Calculated properties

compound, symmetry, theory, Nb-site Vzz [×10²¹ V/m²], ηQ(Nb), Nb quadrupolar coupling constant CQ (absolute value) [MHz], position of the highest-frequency peak in the niobium NQR spectrum [MHz], Ru-site Vzz [×10²¹ V/m²], ηQ(Ru)
ordered Ta1.5Nb0.5Ru, Cmmm, DFT-r2SCAN, -9.77, 0.19, 75.6, 12.6, 5.99, 0.05